Simulation summary

orthorhombic GaSnF₇ [Imma] was studied in r2SCAN, where its net magnetic moment per formula unit equals 0.00 μB.